With r²SCAN+rVV10, we obtain for C9H6IN (P2_1/c, No. 14) an electron effective mass along the b axis of 2.4 m_e, an electron effective mass along a of 2.6 m_e and an effective electron mass along c* of 5.3 m_e.

With DFT-r2SCAN, we obtain for SrHfWO6 (P-31c) an effective mass of conduction electrons within the a–b plane of 2.2 m_e and an electron effective mass along the c axis of 2.9 m_e.

With r²SCAN+rVV10, we obtain for C12H11BrO2 (P21) an electron effective mass along a of 2.1 m_e, an electron effective mass along the b axis of 2.3 m_e and an electron effective mass along the c axis of 3.1 m_e.

With r²SCAN+U, we obtain for Fe13O15 (P-1) an electron effective mass along a of 13 m_e.